Computed values

Ti7CrGa4 (P63/mmc)
functional: DFT-r2SCAN
conventional cell volume (Z = 2): 382.3 Å³

Ir5 La1 (P6/mmm)
functional: DFT-PBE
conventional cell volume: 108.6 Å³
number of formula units Z: 1